The 99Ru Mössbauer spectrum of V2WRu (space group Fm-3m) was studied in r2SCAN meta-GGA, where its δ(Ru) relative to metallic Ru equals 0.14 mm/s and its Ru quadrupole coupling constant equals 0.00 mm/s.

Within HSE06 hybrid DFT, a H interstitial defect (H<sub>i</sub>) in trigonal magnesium aluminum sulfide (Mg<sub>2</sub>Al<sub>2</sub>S<sub>5</sub>) (space group P-3m1) is found to have a transition level (1+/1−) above E<sub>v</sub> of 1.38 eV and a transition level (1+/1−) below E<sub>c</sub> of 1.55 eV.